Simulation summary

formula, symmetry, functional, remark, ΔEf [eV/atom], expt.
NbC, #187, r2SCAN meta-GGA, -, -0.3, "NbC (cubic, Fm-3m): formation enthalpy -138.1 kJ/mol (298 K)"
Hf3NbC2N2, #187, r2SCAN+rVV10, -, -1.3, -
NaCuBi2O2S2, P-4m2, MACE-MPA-0+D3(BJ) (machine-learned potential), -, -0.9, -
Cs24Cr7VO28, #1, HSE06 hybrid DFT, -, -1.7, -
cubic CaZrO3, -, r2SCAN meta-GGA, -, -3.4, CaZrO3 (Pnma): formation enthalpy -1765.2 kJ/mol (298 K)
Ba4ZrSnO8, #65, r2SCAN meta-GGA, -, -3.1, -
CsRbOsO2F4, Cm, DFT (PBEsol), -, -2.1, -
Rh4Cu5, #139, DFT-LDA, -, 0.1, -
Ho3Ga8, #71, r2SCANh, -, -0.6, -
IrWO5, #107, HSE06 hybrid DFT, doubtful, -1.1, -
CaNi2Pt, #166, r2SCAN meta-GGA, -, -0.4, -
LuBiTe3, #160, r2SCAN+rVV10, -, -0.9, -